Calculated properties

Sc2Cu2Bi (space group P4/mbm), neutral Bi vacancy, 30-atom cell | DFT (r2SCAN) | average nearest-neighbor outward relaxation at the defect site: -0.078 angstrom | greatest distance moved by any host atom: 0.114 angstrom